Simulation summary

Task: estimate the r²SCAN result for Al₉Zn₄Y₁₁ [Cmmm, #65].
Answer: unscreened plasma energy of the conduction electrons 2.45 eV, minimum principal-axis bare plasma energy ħω_p,min 1.65 eV, lowest plasmon excitation energy 13.73 eV, αs (opaque sample) 43 %, luminous transmittance of a 10 nm thick film 21 % and width of the hyperbolic region 0.00 eV

Task: estimate the r2SCAN+rVV10 result for BiInMg [Pnma, #62].
Answer: unscreened plasma energy of the conduction electrons 3.38 eV, minimum principal-axis bare plasma energy ħω_p,min 3.02 eV, lowest plasmon excitation energy 11.83 eV, plasmonic FOM (−Re ε/Im ε) at 633 nm 0.17, αs (opaque sample) 36 % and luminous transmittance of a 10 nm thick film 17 %

Task: estimate the r²SCAN result for RuDySi [Pnma, #62].
Answer: unscreened plasma energy of the conduction electrons 2.90 eV, minimum principal-axis bare plasma energy ħω_p,min 2.04 eV, lowest plasmon excitation energy 17.54 eV, αs (opaque sample) 49 %, luminous transmittance of a 10 nm thick film 27 % and width of the hyperbolic region 0.00 eV

Task: estimate the r2SCAN+U result for InNi₂O₄ [Fd-3m, #227].
Answer: unscreened plasma energy of the conduction electrons 1.78 eV, lowest plasmon excitation energy 1.22 eV, transparency bandwidth above the plasmon resonance 0.15 eV and mean imaginary part of the interband dielectric function from 800 to 2500 nm 5.6

Q: What does r²SCAN give for CdPt₅As [P4/mmm, #123]?
A: The unscreened plasma energy of the conduction electrons is 4.46 eV, the lowest plasmon excitation energy is 20.51 eV, the plasmonic FOM (−Re ε/Im ε) at 633 nm is 0.24, the αs (opaque sample) is 36 %, the luminous transmittance of a 10 nm thick film is 15 % and the width of the hyperbolic region is 0.00 eV.

Q: What does r²SCAN give for Pd₃Sc₄ [R-3m, #166]?
A: The unscreened plasma energy of the conduction electrons is 3.68 eV, the minimum principal-axis bare plasma energy ħω_p,min is 3.53 eV, the lowest plasmon excitation energy is 11.19 eV, the plasmonic FOM (−Re ε/Im ε) at 633 nm is 0.41, the αs (opaque sample) is 44 % and the luminous transmittance of a 10 nm thick film is 46 %.

Q: What does r²SCAN give for CuPd₄La₂Sb₃ [P-4m2, #115]?
A: The unscreened plasma energy of the conduction electrons is 3.48 eV, the minimum principal-axis bare plasma energy ħω_p,min is 2.08 eV, the lowest plasmon excitation energy is 12.62 eV, the αs (opaque sample) is 48 %, the luminous transmittance of a 10 nm thick film is 31 % and the width of the hyperbolic region is 0.00 eV.

Q: What does r²SCAN give for NbBaS₃ [P6₃/mmc, #194]?
A: The unscreened plasma energy of the conduction electrons is 2.17 eV, the minimum principal-axis bare plasma energy ħω_p,min is 1.20 eV, the lowest plasmon excitation energy is 1.27 eV, the transparency bandwidth above the plasmon resonance is 0.58 eV, the αs (opaque sample) is 69 % and the luminous transmittance of a 10 nm thick film is 45 %.

Q: What does r²SCAN give for RuCoSc₆ [I4/mmm, #139]?
A: The unscreened plasma energy of the conduction electrons is 2.56 eV, the minimum principal-axis bare plasma energy ħω_p,min is 2.18 eV, the lowest plasmon excitation energy is 13.22 eV, the αs (opaque sample) is 49 %, the luminous transmittance of a 10 nm thick film is 29 % and the width of the hyperbolic region is 0.00 eV.

Q: What does r2SCAN+rVV10 give for In₄SbSe₃ [I4/mmm, #139]?
A: The unscreened plasma energy of the conduction electrons is 5.60 eV, the minimum principal-axis bare plasma energy ħω_p,min is 5.54 eV, the lowest plasmon excitation energy is 14.51 eV, the αs (opaque sample) is 46 %, the luminous transmittance of a 10 nm thick film is 39 % and the width of the hyperbolic region is 0.00 eV.

Q: What does r²SCAN give for Cr4GeSiC2 [P-6m2]?
A: The unscreened plasma energy of the conduction electrons is 2.78 eV, the minimum principal-axis bare plasma energy ħω_p,min is 2.17 eV, the lowest plasmon excitation energy is 21.83 eV, the αs (opaque sample) is 47 %, the luminous transmittance of a 10 nm thick film is 25 % and the width of the hyperbolic region is 0.00 eV.

Task: estimate the r²SCAN result for Ga₆MnY₂ [Fm-3m, #225].
Answer: unscreened plasma energy of the conduction electrons 4.42 eV, lowest plasmon excitation energy 14.38 eV, αs (opaque sample) 43 %, luminous transmittance of a 10 nm thick film 19 % and mean imaginary part of the interband dielectric function from 800 to 2500 nm 28

Q: What does r²SCAN give for FePd2Ag [P4/mmm]?
A: The unscreened plasma energy of the conduction electrons is 6.01 eV, the minimum principal-axis bare plasma energy ħω_p,min is 5.75 eV, the plasmonic FOM (−Re ε/Im ε) at 633 nm is 0.00, the αs (opaque sample) is 35 %, the luminous transmittance of a 10 nm thick film is 20 % and the width of the hyperbolic region is 0.00 eV.

Q: What does r²SCAN give for Ti8Al2C3N3 [P-3m1]?
A: The unscreened plasma energy of the conduction electrons is 2.23 eV, the minimum principal-axis bare plasma energy ħω_p,min is 1.75 eV, the lowest plasmon excitation energy is 13.12 eV, the plasmonic FOM (−Re ε/Im ε) at 633 nm is 0.10, the αs (opaque sample) is 44 % and the luminous transmittance of a 10 nm thick film is 23 %.

Q: What does r²SCAN give for Ga₃InCa₄ [Pmm2, #25]?
A: The unscreened plasma energy of the conduction electrons is 4.07 eV, the minimum principal-axis bare plasma energy ħω_p,min is 1.99 eV, the lowest plasmon excitation energy is 12.09 eV, the plasmonic FOM (−Re ε/Im ε) at 633 nm is 0.35, the αs (opaque sample) is 40 % and the luminous transmittance of a 10 nm thick film is 31 %.

Q: What does r²SCAN give for Zr4RuCu3 [P4/mmm]?
A: The unscreened plasma energy of the conduction electrons is 3.93 eV, the minimum principal-axis bare plasma energy ħω_p,min is 3.87 eV, the lowest plasmon excitation energy is 13.49 eV, the plasmonic FOM (−Re ε/Im ε) at 633 nm is 0.41, the αs (opaque sample) is 40 % and the luminous transmittance of a 10 nm thick film is 32 %.